Task: estimate the r2SCAN+rVV10 with HSE06 band edges result for substitutional Zr on the La site in lanthanum zinc gallium selenide (La₃ZnGaSe₇) (P6₃) (remark: further charges may be stable).
Answer: FWHM at 300 K of the luminescence from hole capture by a centre of charge 0 0.28 eV

Q: What does r2SCAN with HSE06 band edges give for an Y monovacancy in calcium yttrium oxide (CaY₂O₄) (Cmcm) (remark: further charges may be stable)?
A: The emission linewidth at 300 K for electron capture by the -2 charge state is 0.63 eV.

Task: estimate the r2SCAN with HSE06 band edges result for Zr vacancy in Hf3ZrO8 (P1).
Answer: emission linewidth at 300 K for electron capture by the -3 charge state 0.77 eV

Q: What does r2SCAN with HSE06 band edges give for an O interstitial in ordered Ge₀.₂₅Si₀.₇₅O₂ (P3₂21)?
A: The FWHM at 300 K of the luminescence from hole capture by a centre of charge -1 is 0.90 eV.

Task: estimate the HSE06 hybrid DFT result for substitutional Ba on the Sn site in rutile tin(IV) oxide.
Answer: FWHM at 300 K of the luminescence from hole capture by a centre of charge -2 0.49 eV

Task: estimate the r2SCAN with HSE06 band edges result for a Mg monovacancy in magnesium cadmium sulfide (Mg₂CdS₃) (Fdd2) (site 8a at 0 0 0) (remark: further charges may be stable).
Answer: emission linewidth at 300 K for electron capture by the -1 charge state 0.44 eV

Task: estimate the r2SCAN with HSE06 band edges result for an O monovacancy in tetragonal strontium magnesium tungstate (site 8h at 0.22 0.29 0) (remark: further charges may be stable).
Answer: FWHM at 300 K of the luminescence from hole capture by a centre of charge +1 0.71 eV

Q: What does r2SCAN with HSE06 band edges give for Si on B's site in CuBSeS (Cc)?
A: The FWHM at 300 K of the luminescence from hole capture by a centre of charge -1 is 0.35 eV.